Simulation summary

At the PET-OMAD-S (machine-learned potential) level, ZrScCu2Si2 [P2_1/m] shows a volume of 15.2 Å3/atom. According to HSE06 hybrid DFT, Sc3CBr3 [P2_1/m] has a theoretical band-gap energy of 0.00 eV. At the r2SCAN meta-GGA level, La5Mn2B6 [R-3m] shows a calculated density of 6.22 g cm⁻³. According to r2SCAN+D3(BJ), C2F6S [P2_1/m] (P = 3 GPa) has a lowest ω_opt(Γ) (< 0 if imaginary) of 16.69 cm-1.